First-principles data

Y2Ni3PtAs4 (space group P-4m2) | DFT (r2SCAN) | N(E_F) with SOC: 0.41 per eV per atom
Pd9CuSb2 (space group P4/mmm) | DFT (r2SCAN) | N(E_F) with SOC: 0.59 per eV per atom